Computed values

Q: What does DFT-r2SCAN give for WTa3In3RbO12 (R-3m, rhombohedral)?
A: The volume of the unit cell (hexagonal axes, Z = 3) is 891.6 Å³.

Task: estimate the SevenNet-0 (machine-learned potential) result for Mo6NbTaTi (P312, trigonal).
Answer: cell volume V 148.2 Å³, number of atoms in the cell 9 and volume per atom 16.47 Å³

Task: estimate the HSE12s result for Sc3La3P2As3Sb (Cm, monoclinic).
Answer: cell volume V (24 atoms) 611.8 Å³ and volume per atom 25.49 Å³

Task: estimate the DFT-r2SCAN result for Sr4Ni4Sn2Si3Ge3 (Cm).
Answer: cell volume 648.3 Å³ and number of formula units Z 2